Computed values

Au4AgIn2Sn (No. 25) / GGA-PBEsol / unit cell volume (8 atoms) 159.4 Å³
NiPtF6 (No. 148) / HSE06 hybrid DFT / unit cell volume (hexagonal axes) 301.3 Å³ / number of atoms in the cell 24
ScAu4Sn (No. 191) / r2SCAN+SOC / unit cell volume (6 atoms) 115.6 Å³
Zn2Cd2SeTe3 (No. 38) / r2SCAN meta-GGA / unit cell volume 483.3 Å³ / number of formula units Z 2
Fe2CoNi3 (No. 164) / MACE-MPA-0 (machine-learned potential) / unit cell volume 67.63 Å³ / number of atoms in the cell 6 / volume per atom 11.27 Å³
Er(OH)3 (No. 176) / r2SCAN meta-GGA / unit cell volume 116.3 Å³ / number of formula units Z 2 / volume per atom 8.310 Å³
orthorhombic SrZrO3 (No. 62) / HSE06 hybrid DFT / unit cell volume (Z = 4) 275.8 Å³
Mn3GaVSe8 (No. 160) / r2SCAN meta-GGA / unit cell volume (hexagonal axes) 870.1 Å³ / number of formula units Z 3
LiCdP (No. 166) / r2SCAN meta-GGA / unit cell volume (hexagonal axes) 343.9 Å³ / number of formula units Z 6
Cs2AgTcCl6 (No. 225) / r2SCAN+rVV10 / unit cell volume (Z = 4) 1064 Å³ / volume per atom 26.59 Å³
Zr3SnO8 (No. 1) / r2SCAN meta-GGA / unit cell volume (Z = 1) 142.3 Å³
Ti4SiC2As (No. 187) / HISS+SOC / unit cell volume (Z = 1) 101.7 Å³ / volume per atom 12.71 Å³